With r²SCAN, we obtain for AgFSrTe (P4/nmm, no. 129) a crystal density of 6.24 g cm⁻³, a formation energy with respect to competing phases of -20 meV atom⁻¹ and a cohesive energy of 4.11 eV atom⁻¹.